Computed values

Formula	Space group	Method	Result
orthorhombic B₃GeO₇Rb	#33	r2SCAN shifted to the HSE06 gap	refractive index in the long-wavelength limit 1.57; high-frequency dielectric constant ε∞ 2.45; refractive index at a wavelength of 589 nm 1.58; long-wavelength refractive-index anisotropy 0.017; birefringence value (Δn) at λ = 589 nm 0.018; Abbe number (νd) 75
orthorhombic Ag₅Cl₂PS₄	#38	r2SCAN shifted to the HSE06 gap	refractive index in the long-wavelength limit 2.34; high-frequency dielectric constant ε∞ 5.49; refractive index at a wavelength of 589 nm 2.47; long-wavelength refractive-index anisotropy 0.071; birefringence value (Δn) at λ = 589 nm 0.102; Abbe number (νd) 13
Mn2Ti3Nb(PO4)6	R3	r2SCAN+U shifted to the HSE06 gap	refractive index in the long-wavelength limit 1.89; high-frequency dielectric constant ε∞ 3.58; refractive index at a wavelength of 589 nm 1.71; long-wavelength refractive-index anisotropy 0.306; birefringence value (Δn) at λ = 589 nm 0.206; lowest photon energy with direct absorption coefficient α_dir ≥ 1 μm⁻¹ 1.35 eV
orthorhombic CaN₂Si	#64	r2SCAN shifted to the HSE06 gap	refractive index in the long-wavelength limit 2.08; high-frequency dielectric constant ε∞ 4.34; refractive index at a wavelength of 589 nm 2.14; long-wavelength refractive-index anisotropy 0.028; birefringence value (Δn) at λ = 589 nm 0.025; Abbe number (νd) 28
rhombohedral ordered Cs₀.₅Na₀.₅BH₄	#166	r2SCAN shifted to the HSE06 gap	refractive index in the long-wavelength limit 1.57; high-frequency dielectric constant ε∞ 2.45; refractive index at a wavelength of 589 nm 1.58; long-wavelength refractive-index anisotropy 0.001; birefringence value (Δn) at λ = 589 nm 0.001; Abbe number (νd) 48
GaAl3N4	Pmn21	r2SCAN shifted to the HSE06 gap	refractive index in the long-wavelength limit 2.05; high-frequency dielectric constant ε∞ 4.20; refractive index at a wavelength of 589 nm 2.09; long-wavelength refractive-index anisotropy 0.032; birefringence value (Δn) at λ = 589 nm 0.036; Abbe number (νd) 40
monoclinic RbSrZnBr₅ (rubidium strontium zinc bromide)	#15	r2SCAN+rVV10 shifted to the HSE06 gap	refractive index in the long-wavelength limit 1.71; high-frequency dielectric constant ε∞ 2.92; refractive index at a wavelength of 589 nm 1.74; long-wavelength refractive-index anisotropy 0.016; birefringence value (Δn) at λ = 589 nm 0.018; Abbe number (νd) 34
TlDyP2Se6	P21	r2SCAN+rVV10 shifted to the HSE06 gap	refractive index in the long-wavelength limit 2.77; high-frequency dielectric constant ε∞ 7.70; refractive index at a wavelength of 589 nm 3.07; long-wavelength refractive-index anisotropy 0.094; birefringence value (Δn) at λ = 589 nm 0.096; lowest photon energy with direct absorption coefficient α_dir ≥ 1 μm⁻¹ 2.43 eV
Li3VCl6	C2	r2SCAN+U shifted to the HSE06 gap	refractive index in the long-wavelength limit 1.77; high-frequency dielectric constant ε∞ 3.15; refractive index at a wavelength of 589 nm 1.81; long-wavelength refractive-index anisotropy 0.029; birefringence value (Δn) at λ = 589 nm 0.034; Abbe number (νd) 27
VSe2	Fmm2	r2SCAN+rVV10 shifted to the HSE06 gap	refractive index in the long-wavelength limit 3.85; high-frequency dielectric constant ε∞ 14.8; refractive index at a wavelength of 589 nm 3.74; long-wavelength refractive-index anisotropy 0.818; birefringence value (Δn) at λ = 589 nm 0.504; lowest photon energy with direct absorption coefficient α_dir ≥ 1 μm⁻¹ 0.89 eV
orthorhombic C₂H₁₀CrN₂O₄	#19	r2SCAN+U+rVV10 shifted to the HSE06 gap	refractive index in the long-wavelength limit 1.75; high-frequency dielectric constant ε∞ 3.06; refractive index at a wavelength of 589 nm 1.79; long-wavelength refractive-index anisotropy 0.015; birefringence value (Δn) at λ = 589 nm 0.015; Abbe number (νd) 25
BaGa2As2O7	R32	r2SCAN shifted to the HSE06 gap	refractive index in the long-wavelength limit 1.74; high-frequency dielectric constant ε∞ 3.03; refractive index at a wavelength of 589 nm 1.77; long-wavelength refractive-index anisotropy 0.057; birefringence value (Δn) at λ = 589 nm 0.064; Abbe number (νd) 37
monoclinic C₃HI₂NS	#14	r2SCAN+rVV10 shifted to the HSE06 gap	refractive index in the long-wavelength limit 1.99; high-frequency dielectric constant ε∞ 3.97; refractive index at a wavelength of 589 nm 2.07; long-wavelength refractive-index anisotropy 0.470; birefringence value (Δn) at λ = 589 nm 0.539; Abbe number (νd) 18
tetragonal La₂CoTi₃O₁₀ (lanthanum cobalt titanium oxide)	#119	r2SCAN+U shifted to the HSE06 gap	refractive index in the long-wavelength limit 2.21; high-frequency dielectric constant ε∞ 4.87; refractive index at a wavelength of 589 nm 2.28; long-wavelength refractive-index anisotropy 0.017; birefringence value (Δn) at λ = 589 nm 0.014; Abbe number (νd) 23